Calculated properties

- CaMoSbO6 (C2/c, #15), at T = 600 K: r2SCAN+U cubic forces at classical thermal displacements percent of harmonic 21, four phonon percent of heat carrying phonons scattering 7, tunnelling percent of conductivity 31